| Compound | Symmetry | Case | Functional | Remark | Result | expt. |
|---|---|---|---|---|---|---|
| Zr3NiPt2Zn3 | P-62m | - | r2SCAN meta-GGA | - | calculated E_gap with SO coupling 0.00 eV | - |
| PaOSeCl | R3m | - | r2SCAN+rVV10 shifted to the HSE06 gap | - | zero-frequency electronic refractive index 2.64; electronic part of the relative permittivity (εel) 6.97; refractive index at 589 nm 3.09; birefringence Δn at long wavelengths 0.259; birefringence at 589 nm 0.470; threshold energy for direct absorption of 1 per micrometer 2.41 eV | - |
| Pnnm FeP2 (010) contacted by Im-3m Ta (110) | - | - | r2SCAN+rVV10 with HSE06 band edges | this method failed a lab check: a barrier's change between two metals on one substrate | n-type SBH 0.37 eV; p-type SBH 1.25 eV | - |
| 14H polytype of PbI2 | - | free-standing 2D crystal, thickness of 2 layers | TASK | - | surface ionization potential (IP) 6.73 eV | - |
| Pb0.486Ba0.514Se | Fm-3m | disordered solid solution | r2SCAN+rVV10 | - | alloy formation energy relative to the end members 18.3 meV/atom; Ω (regular solution model) 0.147 eV per shared site; theoretical density 6.37 g/cm^3; volume in excess of the Vegard's law prediction 0.4 % | - |
| Li3NbO4 | P2/c | (011) facet, Li2O-terminated, with O beneath | r2SCAN meta-GGA | - | surface formation energy 0.81 J/m^2 | - |
| Ga3AlN4 | Pm | - | r2SCAN meta-GGA | - | per-axis u_rms of N at T = 0 K 4.8 pm; per-axis u_rms of N at T = 300 K 6.0 pm; per-axis u_rms of Al at T = 0 K 4.2 pm; per-axis u_rms of Al at T = 300 K 5.7 pm; per-axis u_rms of Ga at T = 0 K 3.5 pm; per-axis u_rms of Ga at T = 300 K 5.7 pm | - |
| Ca4Bi2N | I4/mmm | - | r2SCAN+rVV10 | - | interband imaginary permittivity ε″ at 3 eV 3.5; interband imaginary permittivity ε″ at 5 eV 8.6 | - |
| La2SiO5 | C2/c | point defect V_O, at (0, 0.25, 0.25) on a 4e lattice site | DD-RSH-CAM | further charges may be stable | E(+2/+1) - E_VBM 4.80 eV; E_CBM - E(+2/+1) 2.50 eV; E(+1/0) - E_VBM 5.20 eV; donor ionization energy (+1/0) 2.09 eV | - |
| Pm-3m Pd3Sn (100)/C2/m As2Te3 (100) | - | - | r2SCAN+rVV10 | - | closest atomic contact across the interface 2.40 Å; interface dipole barrier 0.20 eV | - |
| Dy2CuGe4O12 | P-1 | - | r2SCAN+U | - | 4p orbital population per Ge atom (occupied states) 1.0; band center ε_4p − E_VBM of occupied Ge states -4.24 eV; 2p orbital population per O atom (occupied states) 5.0; band center ε_2p − E_VBM of occupied O states -2.49 eV | - |
| Cu2ZnAs2S3 | Amm2 | - | r2SCAN meta-GGA | - | B0 75 GPa | - |
| Rh3PdGa2 | Pmc21 | - | r2SCAN meta-GGA | - | Rh 4d partial density of states at the Fermi level per eV per Rh atom 0.99; Pd 4d partial density of states at the Fermi level per eV per Pd atom 0.41; Ga 4s partial density of states at the Fermi level per eV per Ga atom 0.030; Ga 4p partial density of states at the Fermi level per eV per Ga atom 0.15 | - |
| Rh2ZrSb | P63/mmc | - | r2SCAN meta-GGA | - | Rh 4d partial density of states at the Fermi level per eV per Rh atom 0.35; Zr 4d partial density of states at the Fermi level per eV per Zr atom 0.78; Sb 5s partial density of states at the Fermi level per eV per Sb atom 0.012; Sb 5p partial density of states at the Fermi level per eV per Sb atom 0.40 | - |
| La2Zn2O5 | Pnma | Zr on La's site | r2SCAN with HSE06 band edges | - | E(+1/-1) - E_VBM 2.78 eV; E_CBM - E(+1/-1) 0.62 eV | - |
| Cd4SeTe3 | P3m1 | at the lattice parameters of Cd4STe3 | r2SCAN meta-GGA | - | calculated VBM–CBM gap 0.87 eV | - |
| NaSc2PaS6 | R3 | - | r2SCAN shifted to the HSE06 gap | - | threshold energy for direct absorption of 1 per micrometer 3.06 eV; calculated excess of the optical onset over the energy gap 0.09 eV; threshold energy for direct absorption of 10 per micrometer 3.29 eV; absorption coefficient at 589 nm from direct transitions 0.00 per μm; ideal solar cell efficiency for a 0.5 μm thick absorber with direct absorption only 3.8 % | - |
| Cu2Ge2O5 | C2 | - | r2SCAN meta-GGA | - | magnetic moment per atom 0.00 Bohr magnetons per atom | - |
| Ti2NbSn | Cmcm | - | r2SCAN meta-GGA | - | volume per atom 18.0 Å³/atom | - |
| Rh3As2 | P-4m2 | - | r2SCAN meta-GGA | - | mean Rh Bader volume 15.9 Å3; mean As Bader volume 14.8 Å3 | - |
| Ba2Sr6RhPt | Fm-3m | - | r2SCAN meta-GGA | - | interstitial electron count per f.u. 0.53 | - |
| SiO2 | I-42d | ε_[110] = +2%, uniaxial | r2SCAN meta-GGA | - | lowest zone-centre optic mode frequency (negative when imaginary) 128.5 cm^-1; mean electronic dielectric constant ε∞ 2.129; direction-averaged n(0) 1.459 | unstrained SiO2 (amorphous): refractive index = 1.46 (infrared); unstrained SiO2 (α-quartz, P3121): electronic permittivity = 2.4 |
| delta-GeS2 | I41/acd | interstitial Ge | r2SCAN+rVV10 with HSE06 band edges | further charges may be stable | luminescence band width at 300 K for capture of a hole by the defect with charge +1 0.54 eV | - |
| BaCaH2O2At2 | Cm | - | r2SCAN+D3(BJ) | - | direction-averaged hole mass mh (harmonic mean) 0.915 m_0; highest Gamma-point phonon wavenumber of the calculated cell 3764 cm^-1; enthalpy of mixing ΔH_mix from the C2/m end members CaHOAt and BaHOAt 15.24 meV/atom | - |
| Rb3PaS8 | I-42m | - | HSE06 hybrid DFT | - | calculated VBM–CBM gap 2.69 eV | - |
| Y3Mg2Zn2 | C2/m | - | r2SCAN meta-GGA | - | unscreened plasma energy of the conduction electrons 3.07 eV; lowest of the three principal unscreened plasma energies 2.78 eV; first (lowest) plasmon energy 12.16 eV; negative of the ratio of the real to the imaginary part of the permittivity at 633 nm 0.07; opaque-surface solar absorptance α_sol 45 %; luminous transmittance of a 10 nm thick film 29 % | - |
| La2PdNiSn2 | P-6m2 | - | DFT (PBEsol) | - | average DOS within approximately ±0.2 eV of the Fermi level 0.772 states/eV per atom; Voigt–Reuss–Hill shear modulus 30.02 GPa; Young's modulus (Voigt–Reuss–Hill average) 79.46 GPa; elastic stiffness coefficient c11 149.6 GPa; elastic stiffness coefficient c12 90.86 GPa; elastic stiffness coefficient c13 61.87 GPa | - |
| Im-3m Mo (110)/R3m InGaZnO4 (11-20) | - | - | r2SCAN+rVV10 | - | closest atomic contact across the interface 1.95 Å; interface dipole barrier 0.67 eV | - |
| AcTcPO | P4/nmm | - | r2SCAN meta-GGA | - | interband imaginary permittivity ε″ at 0.5 eV 8.0; interband imaginary permittivity ε″ at 0.75 eV 5.2; interband imaginary permittivity ε″ at 1 eV 5.9; interband imaginary permittivity ε″ at 1.25 eV 4.6; interband imaginary permittivity ε″ at 1.5 eV 4.5; interband imaginary permittivity ε″ at 2 eV 5.2 | - |
| PrSc3S6 | P21/m | - | r2SCAN meta-GGA | 4f levels left out | formation energy relative to the convex hull 26 meV/atom; theoretical density 3.70 g/cm^3 | - |
| La3TiAl2O9 | P-3m1 | - | MACE-MPA-0 (machine-learned potential) | - | B0 196 GPa | - |
| FeLa2TiO6 | P21/c | - | HSE06 hybrid DFT | - | calculated VBM–CBM gap 2.32 eV | - |